Computed values

Calculations on double perovskite Ca₂InOsO₆ with r2SCAN yield a rms displacement along one axis at 298 K (Ca) of 0.083 Å, a rms displacement along one axis at 298 K (In) of 0.062 Å, a rms displacement along one axis at 298 K (Os) of 0.053 Å and a rms displacement along one axis at 298 K (O) of 0.084 Å.
With r2SCAN, we obtain for Mn2Hf3S8 (C2/m) a rms displacement along one axis at 298 K (Mn) of 0.109 Å, a rms displacement along one axis at 298 K (Hf) of 0.094 Å and a rms displacement along one axis at 298 K (S) of 0.097 Å.
With r²SCAN+U, we obtain for Fe₅O₈ (C2/m, no. 12) a rms displacement along one axis at 298 K (Fe) of 0.074 Å and a rms displacement along one axis at 298 K (O) of 0.081 Å.
With r2SCAN, we obtain for ScB₄ (P4/mbm, no. 127) a rms displacement along one axis at 298 K (Sc) of 0.086 Å and a rms displacement along one axis at 298 K (B) of 0.066 Å.
Calculations on CaCuO2 (Cmcm) with r2SCAN yield a rms displacement along one axis at 298 K (Ca) of 0.082 Å, a rms displacement along one axis at 298 K (Cu) of 0.078 Å and a rms displacement along one axis at 298 K (O) of 0.090 Å.
With r2SCAN, we obtain for BaGd2ZnO5 (Pnma) a rms displacement along one axis at 298 K (Ba) of 0.092 Å, a rms displacement along one axis at 298 K (Gd) of 0.064 Å, a rms displacement along one axis at 298 K (Zn) of 0.075 Å and a rms displacement along one axis at 298 K (O) of 0.089 Å.
Calculations on Sc₂MoO₆ (P4₂/mnm, no. 136) with r2SCAN yield a rms displacement along one axis at 298 K (Sc) of 0.080 Å, a rms displacement along one axis at 298 K (Mo) of 0.069 Å and a rms displacement along one axis at 298 K (O) of 0.078 Å.
Calculations on ScInF₆ (R3̄, no. 148) with r2SCAN yield a rms displacement along one axis at 298 K (Sc) of 0.088 Å, a rms displacement along one axis at 298 K (In) of 0.087 Å and a rms displacement along one axis at 298 K (F) of 0.132 Å.